Computed values

When MnAg3 (I4/mmm) is calculated with PBEsol+DMFT (remark: not the ground state), the largest lasting moment of a d shell in the paramagnet is 3.853 μB and the largest instantaneous moment of a d shell is 3.917 μB.